DFT results

crystal & method & remark & inverse areal capacitance of the interface with ions free to relax [m²/F] & ΔEOT (relaxed ions) [Å] \\
\hline
LaScO3(100)/Ir(100) & r2SCAN+rVV10 & an idealized interface; this method failed its lab check & 0.2 & 0.1 \\
cubic ZrO2(110) (distorted by relaxation)/TiN(100) & r2SCAN+rVV10 & it rests on a soft mode; an idealized interface; this method failed its lab check & 1.3 & 0.5 \\